Computed values

| Formula | Symmetry | Theory | Result |
|---|---|---|---|
| anhydrous magnesium sulfate | Cmcm, No. 63 | SevenNet-0 (machine-learned potential) | unit-cell volume (24 atoms) 276.0 Å³ |
| Cl6CsOsTl | C2, No. 5 | r²SCAN+rVV10 | unit-cell volume 616.3 Å³; number of formula units Z 2 |